First-principles data

Cu2ZnGe0.5Sn0.5S4 in I-42m, random alloy
functional: DFT-r2SCAN
mixing energy: 2.4 meV/atom
interaction parameter: 0.077 eV per shared site
density: 4.51 g/cm³
volume above Vegard's law: 0.0 %

MnFe3Ni in I4mm
functional: WC
density of states within about 0.2 eV of the Fermi level: 1.518 states/eV per atom
spin polarisation near the Fermi level: -27.41 %
largest spin moment on one atom: 2.575 μB

EuMg2Sb2 in P-3m1
functional: r2SCAN+rVV10
bulk modulus: 44 GPa

Ba3SrCu2 in C2/m
functional: r2SCAN+rVV10
mean Bader basin volume (Ba): 48.9 Å³
mean Bader basin volume (Sr): 44.8 Å³
mean Bader basin volume (Cu): 32.5 Å³

Bi4Ti3O12 in Cc
functional: DFT-r2SCAN
elastic constant (C46): 6.5 GPa

Sb17S27 in P1, (010) surface, ending in S (out of 4 S) over Sb2S3 (out of Sb3S3) and Sb
functional: r2SCAN+rVV10
work function: 5.22 eV

NaTl3Cu4Te2O12 in C2/m, at 300 K
functional: DFT-r2SCAN
lattice thermal conductivity (a): 0.38 W/(m K)
lattice thermal conductivity (b): 0.90 W/(m K)
lattice thermal conductivity (c): 1.2 W/(m K)

Bi2Ta3Nb3S12 in P-62m, temperature: 300
functional: Boltzmann equation in the hybrid HSE06
mean width of the phonons, as a share of their frequency, at 300 K by the Boltzmann equation in HSE06: 0.60 %
share of the lattice thermal conductivity that is tunnelling between modes at 300 K by the Boltzmann equation in HSE06: 1.84 %